Simulation summary

PET-OMat-S (machine-learned potential) gives Pt₃IrCa₂ in #166 a bulk modulus B of 138 GPa. DFT (PBEsol) predicts that K2MgZnSTe2 in Cm has a bulk modulus B of 22 GPa. DFT (PBEsol) gives Al₂Hf₄CB in #164 a bulk modulus B of 126 GPa. r2SCAN meta-GGA gives ordered Mg₀.₂Zn₀.₈Rh in #123 a bulk modulus B of 177 GPa. r2SCAN+D4 gives Cr₂PtO₈ in #12 a bulk modulus B of 34 GPa. r2SCAN meta-GGA gives Ga₃Ag₅Sr₂ in #115 a bulk modulus B of 61 GPa. r2SCAN meta-GGA predicts that TiTaSi₄ in #22 (1 + 1 superlattice) has a bulk modulus B of 170 GPa. r2SCAN meta-GGA gives VCr₂O₆ in #136 a bulk modulus B of 243 GPa.